Calculated properties

- monoclinic Zn2CdHgS3Se (Pm), +1.2% biaxial strain in the (001) plane: r²SCAN lowest zone-center optical phonon frequency (negative if imaginary) 28.37 1/cm
- tetragonal Cd2SnSiP4 (I-4): r²SCAN + spin-orbit coupling intrinsic σ/τ at 900 K 0.00047 ×10¹⁸ per Ω m s
- orthorhombic zinc tin nitride (Pna2_1): r²SCAN frequency of the highest optical mode at Γ in the computed cell 666.9 1/cm
- triclinic Y2WO3(SeO3)3 (P-1): r²SCAN electron DOS mass mde 8.8 m₀, effective conduction band density of states (300 K) 6.6e+20 cm^-3, energy separation to the next conduction band 0.03 eV, valence-band hole effective mass 5.7 m₀, mdh* 5.8 m₀, VB effective density of states at 300 K 3.5e+20 cm^-3
- Co3ZnB2 (C2/m): r²SCAN formation energy -0.17 eV per atom
- MgHfO3 (P4mm): rev-vdW-DF2 (remark: doubtful) hole effective mass mh* harmonically averaged over directions 1.742 m₀
- NaMg2NpO6 (R3): r²SCAN energy above the convex hull 93 meV atom⁻¹, E_coh per atom 5.25 eV per atom, calculated density 5.54 g/cm³, E_form (SOC) -2.703 eV per atom
- orthorhombic Sr2MnGaTe5 (Cmc2_1): r²SCAN+rVV10 Te 5s-band center vs. EF (occupied states) -10.67 eV, 5p orbital population per Te atom (occupied states) 4.8, Te 5p-band center vs. EF (occupied states) -2.11 eV
- orthorhombic ditungsten carbide: PBEsol + spin-orbit coupling Drude plasma frequency in the a direction 4.6 eV, plasma energy ħω_p in the b direction 3.7 eV, plasma frequency ωp along c 4.5 eV
- La2Pd2PBiO2 (P4mm), at 2.5 GPa: HSE12s near-Fermi-level density of states (DOS, window half-width ≈ 0.2 eV) 0.347 states/eV per atom
- Rb3K2BaBr6 (C2/m): r²SCAN+rVV10 luminous transmittance T_lum for a 10 nm thin film 97 %, width of the hyperbolic region 0.38 eV, ⟨ε2^inter⟩ (800–2500 nm) 0.69
- rhombohedral SnHg3ZnTe5 (R3m): r²SCAN CBM effective mass 0.07 m₀